{"compound": "LaScNi₂", "space_group": "Amm2, No. 38", "method": "r²SCAN", "elastic constant (C44) [GPa]": 25.6, "elastic constant (C55) [GPa]": 37.2, "elastic constant (C66) [GPa]": 25.9}
{"compound": "Ba₃AlSb₃", "space_group": "Cmce, No. 64", "system": "electrons as charge carriers", "method": "r2SCAN + spin-orbit coupling", "remark": "The undoped crystal's own electrons and holes change the coefficient by 10 μV/K or more up to 10¹⁸ per cm³ at 600 K and up to 10¹⁹ at 900 K, and the second set's often at heavier doping and lower temperature too. Those values hang on the gap, and on giving electrons and holes the same relaxation time. r2SCAN usually makes a gap too narrow. HSE06 gives these bands a gap of 0.80 eV", "Seebeck coefficient at 900 K (doping 1e+18 per cm³) [μV/K]": -147, "Seebeck coefficient at 900 K (doping 1e+19 per cm³) [μV/K]": -352, "Seebeck coefficient at 900 K (doping 1e+20 per cm³) [μV/K]": -214}
{"compound": "Ba2AgInO4", "space_group": "P4/mmm", "method": "r²SCAN", "remark": "has imaginary modes", "most imaginary phonon frequency [cm-1]": -40, "highest phonon frequency [cm-1]": 741, "highest longitudinal phonon frequency at gamma [cm-1]": 691}
{"compound": "RhZn₂Ge₂", "space_group": "C2/m, No. 12", "method": "r²SCAN", "formation energy [eV/atom]": -0.12}
{"compound": "Rh₂Pt₃", "space_group": "I4/mmm, No. 139", "method": "r²SCAN", "remark": "metallic, and in good metals electrons carry most of the heat", "bulk over shear modulus": 2.52, "longitudinal sound speed [km/s]": 4.74, "transverse sound speed [km/s]": 2.41, "mean sound speed [km/s]": 2.70, "Debye temperature [K]": 328, "minimum lattice thermal conductivity [W/(m K)]": 0.89}
{"compound": "SmAgO2", "space_group": "R-3m", "method": "HSE06", "volume [Å³/atom]": 17.8}
{"compound": "RhSbTe₄", "space_group": "P2/m, No. 10", "method": "r2SCAN+rVV10", "theoretical band gap with spin-orbit coupling [eV]": 0.00}
{"compound": "Mn₅FeBi₃Sb₃", "space_group": "R3, No. 146", "method": "r²SCAN", "shear modulus [GPa]": 31, "Young's modulus [GPa]": 79}
{"compound": "Sc2TiVO6", "space_group": "R3", "method": "r2SCAN+U", "theoretical least direct gap [eV]": 1.24}
{"compound": "V₂O₃(SeO₄)₂", "space_group": "C2/c, No. 15", "system": "holes", "method": "r2SCAN + spin-orbit coupling", "highest power factor over relaxation time (300 K) [×10¹⁰ W/(m K² s)]": 10, "highest power factor over relaxation time (600 K) [×10¹⁰ W/(m K² s)]": 13}
{"compound": "Bi₃SbSe₃(001) surface", "space_group": "P2₁/m, No. 11", "system": "outermost layer SbSe, subsurface 2 Bi, from the bulk band edges", "method": "HSE06", "surface ionization energy [eV]": 4.92}
{"compound": "LaRhP", "space_group": "P6̄m2, No. 187", "method": "TPSS", "volume [Å³/atom]": 20.5}
{"compound": "amorphous Ge31Se53Te16", "method": "r2SCAN+rVV10", "remark": "a learned potential made the glass", "electronic dielectric constant": 8.09, "static dielectric constant": 14.4}
{"compound": "silver sulfate (011) with an yttrium scandate (001) overlayer", "method": "r2SCAN+rVV10 with HSE06 band edges", "valence offset (film less substrate) [eV]": 0.832, "conduction offset (film less substrate) [eV]": 3.97}
{"compound": "C10H10O6", "space_group": "P-1", "method": "r2SCAN and r2SCAN+rVV10", "highest polar longitudinal frequency [cm-1]": 3227}
{"compound": "Na₆BaBr₈", "space_group": "Fm3̄m, No. 225", "method": "r2SCAN+rVV10", "energy above hull [meV/atom]": 66, "cohesive energy [eV/atom]": 3.28, "density [g/cm³]": 3.52}